r2SCAN run on WPd6Ga intermetallic in P4/mmm, no. 123 finished: sizes of spin moments (with spin-orbit coupling, W) = 0.00 μB, net spin moment (with spin-orbit coupling) = 0.00 μB per formula unit